Computed values

crystal & symmetry & system & functional & frequency below which heat is carried (50%) [cm-1] & frequency below which heat is carried (90%) [cm-1] \\
\hline
A15 V3Au & Pm-3n & at 300 K & r2SCAN & 78 & 211 \\